DFT results

r²SCAN+D3 predicts that Ge₂₅Si₇Te₆₈ glass (remark: a learned potential made the glass) has a formation energy of 0.048 eV/atom.
r²SCAN+D3 predicts that Ge₂₂Ga₁₁Se₆₇ glass (remark: a learned potential made the glass) has a formation energy of -0.275 eV/atom.
r²SCAN predicts that 34.2Al₂O₃–38.9SrO–26.8SiO₂ glass (mol%) (remark: a learned potential made the glass) has a formation energy of -3.174 eV/atom.
r²SCAN gives Si₀.₆₃La₀.₃₇O₁.₄₃₅N₀.₂₅₃ glass (remark: a learned potential made the glass) a formation energy of -2.926 eV/atom.
r²SCAN gives 28.4La₂O₃–54.1SiO₂–6.8Y₂O₃–10.8TiO₂ glass (mol%) (remark: a learned potential made the glass) a formation energy of -3.410 eV/atom.
r²SCAN gives 57.3SiO₂–22La₂O₃–11SrO–9.8TiO₂ glass (mol%) (remark: a learned potential made the glass) a formation energy of -3.299 eV/atom.
r²SCAN predicts that amorphous Al68Si32 oxide (remark: a learned potential made the glass) has a formation energy of -3.031 eV/atom.
r²SCAN predicts that 60Al₂O₃–33.3SiO₂–6.7La₂O₃ glass (mol%) (remark: a learned potential made the glass) has a formation energy of -3.143 eV/atom.
r²SCAN gives 62.4Al₂O₃–29.1SiO₂–8.5Sc₂O₃ glass (mol%) (remark: a learned potential made the glass) a formation energy of -3.137 eV/atom.
r²SCAN gives Si₀.₄Y₀.₄La₀.₂O₁.₂₅₈N₀.₂₉₅ glass (remark: a learned potential made the glass) a formation energy of -3.075 eV/atom.
r²SCAN predicts that Si₀.₉₄Ti₀.₀₆O₁.₂₁₇N₀.₅₂₂ glass (remark: a learned potential made the glass) has a formation energy of -2.255 eV/atom.
r²SCAN+D3 predicts that amorphous Ge21Se60S19 (remark: a learned potential made the glass) has a formation energy of -0.112 eV/atom.